Computed values

When ZrAuIn [F-43m] is calculated with an optimally tuned hybrid (PBE-based), the optimally tuned short-range exact-exchange fraction is 13.8 % and the spread of the Wannier function used for tuning is 7.16 Å².
We ran r2SCAN+rVV10 on PaSe₅ [No. 63] and found that its DOS at E_F is 0.10 per eV per atom.
When MgTe(11-20) [P6₃mc]/AlSb(110) [F-43m] is calculated with r2SCAN+rVV10, the interface separation energy is 0.50 J m⁻², the closest atomic contact across the interface is 2.64 Å and the interface dipole Δ is -0.26 eV.
We ran r2SCAN+SOC on hole transport in LaScGeO₅ [No. 15] and found that its Seebeck coefficient at 600 K and a carrier concentration of 1e+18 cm⁻³ is 797 μV K⁻¹, its Seebeck coefficient at 600 K and a carrier concentration of 1e+19 cm⁻³ is 599 μV K⁻¹, its Seebeck coefficient at 600 K and a carrier concentration of 1e+20 cm⁻³ is 403 μV K⁻¹ and its Seebeck coefficient at 600 K and a carrier concentration of 1e+21 cm⁻³ is 221 μV K⁻¹.
When TbS [No. 225] is calculated with r²SCAN, the unscreened plasma frequency is 7.10 eV, the rms electron group velocity at E_F is 9.77 ×10⁵ m/s and the interconnect figure of merit ρλ is 10.0 ×10⁻¹⁶ Ω m².
When Sr₃Pt₈Bi [No. 160] is calculated with r²SCAN, the reflectivity for light of wavelength 450 nm is 53 %, the reflectivity for light of wavelength 550 nm is 51 %, the reflectivity for light of wavelength 633 nm is 53 % and the reflectivity for light of wavelength 650 nm is 54 %.
When La₆BO₆N₃ [No. 63] is calculated with r²SCAN, the density of states effective mass for electrons is 0.88 mₑ, the conduction-band effective DOS at 300 K is 2.1e+19 per cm³, the energy offset of the second conduction band from the first is 0.55 eV, the hole mass is 3.2 mₑ, the density-of-states mass m_d* for holes is 5.2 mₑ and the valence band effective density of states N_v at 300 K is 3e+20 per cm³.
When BaPdGaGe₂ [No. 119] is calculated with r²SCAN, the interband ε_2 at 3 eV is 11 and the interband ε_2 at 5 eV is 7.9.
When Ca₂Y₃LuO₈ [No. 8] is calculated with PBEsol, the calculated band gap E_g is 2.99 eV.
We ran HSE06 on Ga₂GeO₅ [No. 58] and found that its calculated direct band gap is 4.48 eV.
When a 2D sheet of Sb₃AsSe₆ [No. 11] (2-layer slab) is calculated with r2SCAN+D3(BJ), the cleavage energy E_cl is 0.49 J m⁻².
When LiIn₄GeBi₃ [No. 215] is calculated with r2SCAN+rVV10, the mass density is 6.75 g/cm^3, the formation energy with respect to competing phases is 15 meV/atom, the cohesive energy is 2.77 eV atom⁻¹ and the N(E_F) is 0.02 per eV per atom.
We ran r2SCAN+rVV10 on ZnS(110) [F-43m]/Ga₂AsP(100) [P-4m2] [zincblende (110)] and found that its interface separation work (W_sep) is 1.62 J m⁻², its minimum atom–atom separation across the interface is 2.34 Å and its interface dipole Δ is 0.00 eV.
We ran HSE06 on NiPt3O8 [R-3m] and found that its calculated 1L band gap is 2.30 eV.
When hole transport in AuGa₅Te₈ [No. 5] is calculated with HSE06+SOC, the Seebeck coefficient at 300 K and a carrier concentration of 1e+18 cm⁻³ is 368 μV K⁻¹, the Seebeck coefficient at 300 K and a carrier concentration of 1e+19 cm⁻³ is 201 μV K⁻¹, the Seebeck coefficient at 300 K and a carrier concentration of 1e+20 cm⁻³ is 106 μV K⁻¹ and the Seebeck coefficient at 300 K and a carrier concentration of 1e+21 cm⁻³ is 29 μV K⁻¹.
When a N-on-Ga antisite in InGa₃N₄ [No. 156] (Wyck. 1b, frac. coords. 1/3 2/3 0.74) is calculated with r2SCAN with HSE06 band edges (remark: further charges may be stable), the (+2/0) defect level above the top of the valence band is 0.99 eV and the (+2/0) defect level below the bottom of the conduction band is 0.87 eV.